Computed values

Compound & Method & Remark & Result \\
\hline
β-WP$_2$ (010) on trigonal SrZn$_2$As$_2$ (10$\bar{1}$1) & r2SCAN+rVV10 & this method failed a lab check: work of separation & work of separation 0.70 J/m² \\
hexagonal MoTe$_2$ (0001) on rhombohedral InSe (0001) & r2SCAN+rVV10 & - & work of separation 0.249 J/m²; shortest distance across 3.73 Å; interface dipole -0.0845 eV \\
Pb (001) deposited on Ca-terminated CaZrO$_3$ (010) & r2SCAN+rVV10 & this method failed a lab check: a work of adhesion's change between two substrates & work of separation 0.55 J/m²; work of adhesion (at most twice the metal's surface energy) 0.55 J/m²; contact angle 80 degrees \\
monoclinic TaAs$_2$ (20$\bar{1}$) on cubic ScPt$_3$ (110) & r2SCAN+rVV10 & - & work of separation 3.15 J/m²; shortest distance across 2.31 Å; contact potential 0.56 eV \\
cubic TmAu (110) on fcc Cu (110), coincidence cell 2 & r2SCAN+rVV10 & - & work of separation 3.20 J/m²; shortest distance across 2.60 Å; contact potential -1.06 eV \\
R-3m TlBiS2(0001) on R-3c Al2O3(0001) & r2SCAN+rVV10 & - & work of separation 0.58 J/m²; shortest distance across 2.36 Å; interface dipole -0.06 eV \\
cubic GaAs (110) on monoclinic Pb$_2$O$_3$ (100) & r2SCAN+rVV10 & - & work of separation 1.06 J/m²; shortest distance across 1.75 Å; interface dipole -0.166 eV \\
orthorhombic CaTiO$_3$ (010) on monoclinic BiO$_2$ (100) & r2SCAN+rVV10 & - & work of separation 1.16 J/m²; shortest distance across 2.01 Å; interface dipole 1.54 eV \\
chalcopyrite AgAlTe$_2$ (101) on cubic CsHgF$_3$ (100), coincidence cell 2 & r2SCAN+rVV10 & - & work of separation 1.48 J/m²; shortest distance across 1.66 Å; interface dipole 0.568 eV \\
tetragonal CoGa$_3$ (111) on hexagonal Cr$_2$AlC (0001) & r2SCAN+rVV10 & - & work of separation 4.19 J/m²; shortest distance across 2.47 Å; contact potential -0.08 eV \\
P-62m TaN(10-11) on Fm-3m CoSi2(110) & r2SCAN+rVV10 & - & work of separation 3.11 J/m²; shortest distance across 1.76 Å; contact potential -0.88 eV \\
R-3m PtTe(0001) on P4132 Nb3Al2C(110) & r2SCAN+rVV10 & - & work of separation 1.51 J/m²; shortest distance across 2.62 Å; contact potential 0.72 eV \\